crystal; symmetry; theory; result; experiment
tin monoxide (SnO); P213, #198; hybrid DFT (HSE06); calculated Eg^dir 2.81 eV; SnO (P4/nmm): smallest direct gap = 2.27 eV
zinc cyanamide (ZnCN2); P42/mmc, #131; hybrid DFT (HSE06); calculated Eg^dir 4.22 eV; -
RbGeBr3; Pmc21; r2SCAN+rVV10; calculated Eg^dir 1.09 eV; -
BeP2; Pna21; HSEsol; "calculated Eg^dir 2.47 eV; calculated density 2.45 g/cm3; energy relative to competing phases 22 meV atom⁻¹"; BeP2 (phase not stated): density = 2.49 g/cm³
calcium nitride fluoride (Ca2NF); I41/amd, #141; hybrid DFT (HSE06); calculated Eg^dir 3.14 eV; -
Sc(SeH)S; Cmc21, #36; HSE06+D3; "calculated Eg^dir 2.35 eV; calculated density 3.16 g/cm3; energy relative to competing phases 64 meV atom⁻¹"; -
AgSbP2Se6; P-31c; hybrid DFT (HSE06); calculated Eg^dir 1.89 eV; -
Cs2SCl6; Fm-3m, #225; r2SCAN+rVV10; calculated Eg^dir 2.56 eV; -
V4HO5; P2/c, #13; r2SCAN+U; calculated Eg^dir 0.62 eV; -
PbMg(TeO3)2; P-3m1; hybrid DFT (HSE06); calculated Eg^dir 3.63 eV; -
mercuric bromide (HgBr2); R-3m, #166; hybrid DFT (HSE06); calculated Eg^dir 3.57 eV; HgBr2 (Cmc21): band gap = 3.5 eV (end member of Hg(Br,I)2 series)
TlSnSbS3; Cc; DFT (r2SCAN); calculated Eg^dir 1.27 eV; -
Sr2SiSe4; P21, #4; DFT (PBE); calculated Eg^dir 2.39 eV; -
Y2O2(C2O4); C2/m, #12; DFT (r2SCAN); calculated Eg^dir 3.09 eV; -
Ca2NiIrO6; P21/c; DFT (r2SCAN); calculated Eg^dir 0.37 eV; -
BaSrBi2O6; R3, #146; DFT (r2SCAN); calculated Eg^dir 1.24 eV; -